Simulation summary

triclinic Ga11RuSe30 (No. 1); r2SCAN+rVV10; volume 25 Å³/atom
monoclinic Cs2Li2GeCl6 (No. 12); r2SCAN+rVV10 shifted to the HSE06 gap; static index of refraction (electronic only) 1.77; high-frequency relative permittivity 3.12; index of refraction at 589 nm 1.81; birefringence in the long-wavelength limit 0.031; refractive-index anisotropy at 589 nm 0.036; νd 26
trigonal MgAg2ZnGa (No. 156); DFT (r2SCAN); average Bader volume of Mg 6.6 Å³; average Bader volume of Ag 23.6 Å³; average Bader volume of Zn 17.6 Å³; average Bader volume of Ga 20.2 Å³
rhombohedral Zr2Rh3Sn2 (No. 160); DFT (r2SCAN); Fermi-level DOS including spin-orbit effects 0.52 per eV per atom